Computed values

| formula | symmetry | theory | result |
|---|---|---|---|
| Y2MnFe3Al4C2 | Fmmm | HSE06 | unit cell volume 646.3 Å³; number of atoms in the cell 48 |
| tetragonal SrP2N4 | #82 | r2SCAN | unit cell volume (Z = 2) 181.0 Å³ |
| cubic magnesium hexafluorogermanate | #225 | PET-MAD-S 1.6 (machine-learned potential) | unit cell volume 427.4 Å³; number of atoms in the cell 32 |
| MnPSe3 | R-3 | r²SCAN+rVV10 | unit cell volume (hexagonal axes) 701.7 Å³; number of atoms in the cell 30 |
| tetragonal Cs2Rb2Cd4SbAs3 | #107 | r2SCAN | unit cell volume 775.1 Å³; number of formula units Z 2 |
| orthorhombic YZn2AlGa | #22 | OFR2 | unit cell volume 351.1 Å³; number of formula units Z 4; volume per atom 17.56 Å³ |
| stannite copper manganese tin selenide | #121 | PBE | unit cell volume (Z = 2) 392.9 Å³ |
| tetragonal LaY2MgN | #123 | r2SCAN | unit cell volume (5 atoms) 123.9 Å³ |
| monoclinic ordered Na2Se2.5S0.5 | #8 | PET-OMat-S+D3(BJ) (machine-learned potential) | unit cell volume (20 atoms) 463.2 Å³ |
| monoclinic CaY2ScAs4 | #10 | r2SCAN | unit cell volume 192.0 Å³; number of formula units Z 1 |
| rock-salt germanium monosulfide | - | PET-OMat-S (machine-learned potential) | unit cell volume (8 atoms) 160.8 Å³ |
| rhombohedral W2Si3C5 | #160 | r2SCAN | unit cell volume (hexagonal axes) 338.9 Å³; number of atoms in the cell 30 |
| orthorhombic W10CuAg | #71 | HSE06 | unit cell volume (24 atoms) 378.6 Å³ |
| orthorhombic TiNb | #59 | r2SCAN | unit cell volume 140.5 Å³; number of formula units Z 4 |
| trigonal PbSn3O8 | #154 | r2SCAN | unit cell volume (36 atoms) 595.8 Å³; volume per atom 16.55 Å³ |
| triclinic Be2HBO3F2 | #1 | HSE06 | unit cell volume (Z = 1) 72.09 Å³; volume per atom 8.010 Å³ |
| tetragonal Ba2Au5Al | #107 | r2SCAN | unit cell volume 430.2 Å³; number of formula units Z 2 |
| monoclinic Nb3As3I2Br | #8 | MACE-MPA-0 (machine-learned potential) | unit cell volume (18 atoms) 495.3 Å³ |
| tetragonal Mg4Sb2O | #139 | TPSS | unit cell volume (14 atoms) 273.8 Å³; volume per atom 19.56 Å³ |
| monoclinic Cu2HgSnS3Te | #8 | PET-OMat-S (machine-learned potential) | unit cell volume 383.7 Å³; number of atoms in the cell 16 |
| realgar (arsenic monosulfide) | #14 | rev-vdW-DF2 | unit cell volume (32 atoms) 779.4 Å³ |
| In2GaAlP4 | I-4 | r²SCAN+SOC | unit cell volume 365.9 Å³; number of atoms in the cell 16 |
| trigonal NbVS3Te | #156 | rVV10 | unit cell volume 125.7 Å³; number of atoms in the cell 6 |
| trigonal In2AlAs2Sb | #156 | HSE06 | unit cell volume (6 atoms) 172.0 Å³; volume per atom 28.67 Å³ |